Computed values

- Mg3ZnO4 in Pmmm, no. 47, vacant Mg site, 1a site at x = 0, y = 0, z = 0, growth conditions giving the lowest defect formation energy: r2SCAN with HSE06 band edges (remark: further charges may be stable) formation energy (charge +2, Fermi level at VBM) 4.28 eV, formation energy (charge -1, Fermi level at VBM) 4.51 eV, formation energy (charge -2, Fermi level at VBM) 5.53 eV
- PtP2 (platinum diphosphide) in Pnnm, no. 58, 600 K: DFT (r2SCAN) upper cut-off frequency enclosing 50% of the integrated spectral thermal conductivity κ(ω) for 100 nm grains 114 cm^-1, upper cut-off frequency enclosing 90% of the integrated spectral thermal conductivity κ(ω) for 100 nm grains 267 cm^-1
- Ga2SeS in P-3m1, no. 164: r2SCAN+rVV10 incompressibility 34 GPa
- YRhPdIn in F-43m, no. 216, neutral vacant Pd site, pure-element reservoirs, 32-atom supercell: DFT (PBEsol) formation energy 0.97 eV
- SnP2 in Pa-3: DFT (PBEsol) near-Fermi-level density of states (DOS, window half-width ≈ 0.4 eV) 0.235 states/eV per atom
- K2Mn2US6 in C2/m: DFT (r2SCAN) electronic density of states at the Fermi level N(E_F) 0.15 per eV per atom
- La6GaTe5 in C2/m, no. 12: r2SCAN+rVV10 enthalpy of formation -1.68 eV atom⁻¹
- BaMnRuO6 in P312, no. 149: r2SCAN+U shifted to the HSE06 gap calculated absorption edge offset above E_g 0.03 eV, absorption threshold for vertical transitions at α = 10 μm⁻¹ 1.36 eV, 589 nm absorption coefficient due to k-conserving transitions 11 per μm, photovoltaic efficiency limit of a 0.5 μm film from direct optical transitions 28.8 %
- AgGaTeSe(010) slab in Cc, no. 9, AgTe-terminated, with GaSe beneath, from the bulk band edges: r2SCAN+rVV10 E_vac − E_CBM 4.54 eV
- BaZnTe2O7 in Ama2, no. 40, (001) biaxial strain, ε = -1%: hybrid DFT (HSE06) calculated minimum direct band gap 3.799 eV, strain energy 1.826 meV/atom, average in-plane normal stress (+ tensile, − compressive) -2.066 GPa
- C15H11N5O in P-1, no. 2: r2SCAN+SOC valence-band spin splitting 0.00 meV, α (VB spin splitting) 0.00 eV Å, spin-orbit-induced spin splitting in the conduction band 0.00 meV, conduction-band spin-splitting constant α 0.00 eV Å
- VRh8Ga2 in C2/m, no. 12: DFT (r2SCAN) enthalpy of formation -0.35 eV atom⁻¹